{"compound": "RhAuSe2", "space_group": "R-3m", "method": "PET-OMat-S (machine-learned potential)", "lowest zone-center optical phonon frequency (negative if imaginary) [cm⁻¹]": 57.99}
{"compound": "HfZrBr8", "space_group": "P2", "method": "HSE06+D3", "lowest zone-center optical phonon frequency (negative if imaginary) [cm⁻¹]": 22.58}
{"compound": "TiCdO3", "space_group": "Cmc21", "system": "same cell size and shape as ZnTiO3", "method": "r2SCAN", "lowest zone-center optical phonon frequency (negative if imaginary) [cm⁻¹]": 85.63, "average high-frequency dielectric constant": 5.967, "mean long-wavelength refractive index": 2.443}
{"compound": "Cd2OS", "space_group": "P3m1", "system": "at 0.5 GPa", "method": "r2SCAN", "lowest zone-center optical phonon frequency (negative if imaginary) [cm⁻¹]": 41.03}
{"compound": "TaZrC", "space_group": "R3m", "method": "SevenNet-l3i5 (machine-learned potential)", "lowest zone-center optical phonon frequency (negative if imaginary) [cm⁻¹]": 134.5}
{"compound": "beta-KrF2", "system": "at 1 GPa", "method": "r²SCAN+rVV10", "lowest zone-center optical phonon frequency (negative if imaginary) [cm⁻¹]": 35.78}
{"compound": "Ga3NiMn2", "space_group": "P4/mmm", "method": "MACE-MPA-0 (machine-learned potential)", "lowest zone-center optical phonon frequency (negative if imaginary) [cm⁻¹]": 86.34}
{"compound": "LaIr3B2", "space_group": "P6/mmm", "method": "HSE06", "remark": "doubtful: it relaxed to a cell whose proportions differ from the given one's by over 8%", "lowest zone-center optical phonon frequency (negative if imaginary) [cm⁻¹]": 102.4}
{"compound": "AgP3O6", "space_group": "P2/m", "method": "r2SCAN", "lowest zone-center optical phonon frequency (negative if imaginary) [cm⁻¹]": -314.8}
{"compound": "Hf5C4O", "space_group": "R-3m", "method": "MACE-MPA-0 (machine-learned potential)", "lowest zone-center optical phonon frequency (negative if imaginary) [cm⁻¹]": 63.62}
{"compound": "GaNiMn", "space_group": "P63/mmc", "method": "r2SCAN", "lowest zone-center optical phonon frequency (negative if imaginary) [cm⁻¹]": 98.34}
{"compound": "Mg2NBr", "space_group": "R3m", "method": "PBEsol", "lowest zone-center optical phonon frequency (negative if imaginary) [cm⁻¹]": 60.85, "average high-frequency dielectric constant": 5.331, "mean long-wavelength refractive index": 2.309}
{"compound": "Ga3CuAs2Se2", "space_group": "P-4m2", "system": "at 1.5 GPa", "method": "PBEsol", "lowest zone-center optical phonon frequency (negative if imaginary) [cm⁻¹]": 53.24}
{"compound": "SrHfV2O8", "space_group": "C2/m", "system": "+1.5% uniaxial strain along [001], other dimensions held", "method": "r2SCAN", "lowest zone-center optical phonon frequency (negative if imaginary) [cm⁻¹]": 36.03, "average high-frequency dielectric constant": 3.573, "mean long-wavelength refractive index": 1.890}
{"compound": "TiNH", "space_group": "F-43m", "system": "sheared by +4.5% between the [001] and [110] axes", "method": "PET-OMat-S (machine-learned potential)", "lowest zone-center optical phonon frequency (negative if imaginary) [cm⁻¹]": 291.2}
{"compound": "Zr2WVC4", "space_group": "R-3m", "method": "MACE-MPA-0 (machine-learned potential)", "lowest zone-center optical phonon frequency (negative if imaginary) [cm⁻¹]": 72.68}
{"compound": "Pb3CdSe3Te", "space_group": "R3m", "method": "HSE06", "lowest zone-center optical phonon frequency (negative if imaginary) [cm⁻¹]": 35.29}
{"compound": "Al4NSb3", "space_group": "I-42m", "system": "+3% axial strain in the [110] direction", "method": "r2SCAN", "lowest zone-center optical phonon frequency (negative if imaginary) [cm⁻¹]": 91.17}
{"compound": "PbS2", "space_group": "Fd-3m", "method": "r2SCAN", "lowest zone-center optical phonon frequency (negative if imaginary) [cm⁻¹]": 32.80}
{"compound": "BiSnInAu3", "space_group": "R3", "system": "sheared by +5.4% between the [11-20] and [1-100] axes", "method": "PBEsol", "lowest zone-center optical phonon frequency (negative if imaginary) [cm⁻¹]": 31.74}
{"compound": "NbNi7", "space_group": "P-6m2", "method": "r2SCAN", "lowest zone-center optical phonon frequency (negative if imaginary) [cm⁻¹]": 119.0}
{"compound": "MgSiAs2", "space_group": "Cm", "method": "PBEsol", "lowest zone-center optical phonon frequency (negative if imaginary) [cm⁻¹]": 24.78}
{"compound": "Sr3LaFe4C4", "space_group": "I4mm", "method": "MACE-MPA-0 (machine-learned potential)", "lowest zone-center optical phonon frequency (negative if imaginary) [cm⁻¹]": 55.75}
{"compound": "W5Nb2", "space_group": "R-3m", "system": "+1% equibiaxial strain in (0001)", "method": "HSE12s", "remark": "doubtful: differences from other cells or methods may come from unequal k-meshes, smearings or other settings", "lowest zone-center optical phonon frequency (negative if imaginary) [cm⁻¹]": 148.0}